Computed values

With r2SCAN meta-GGA, we obtain for AgZnGaSe3 (Cm) a ΔH_f of -0.62 eV per atom. Calculations on holes in PtGeS3 (C2/m) with HSE06+SOC yield a thermoelectric power (TEP) at 900 K with doping of 1e+18 per cubic centimetre of 657 μV K⁻¹, a thermoelectric power (TEP) at 900 K with doping of 1e+19 per cubic centimetre of 459 μV K⁻¹, a thermoelectric power (TEP) at 900 K with doping of 1e+20 per cubic centimetre of 265 μV K⁻¹ and a thermoelectric power (TEP) at 900 K with doping of 1e+21 per cubic centimetre of 106 μV K⁻¹. With r²SCAN+rVV10, we obtain for Cmc21 WP2(111) on Pnma Sb2S3(100) a minimum interfacial distance of 2.17 Å and an interface dipole (ID) of -0.27 eV. Calculations on valence-band holes in AuAlS₂ (R-3m, No. 166) with r²SCAN+SOC yield a maximum PF/τ at room temperature of 29 ×10¹⁰ W/(m K² s), a maximum PF/τ at 600 K of 93 ×10¹⁰ W/(m K² s) and a maximum PF/τ at 900 K of 140 ×10¹⁰ W/(m K² s).